Computed values

Pd(SO4)2 (C2/m) by r2SCAN and r2SCAN+rVV10 → maximum polar LO phonon wavenumber 1349 1/cm
NiGe(BO<sub>3</sub>)<sub>2</sub> (R-3) by r2SCAN+U and HSE06 → maximum polar LO phonon wavenumber 1425 1/cm
Na<sub>2</sub>Mn(SO<sub>4</sub>)<sub>2</sub>·4H<sub>2</sub>O (P2<sub>1</sub>/c) by r2SCAN+U and HSE06 → maximum polar LO phonon wavenumber 3528 1/cm
CoBr<sub>2</sub>·2H<sub>2</sub>O (C2/m) by r2SCAN+U+rVV10 and PBEsol+U → maximum polar LO phonon wavenumber 3631 1/cm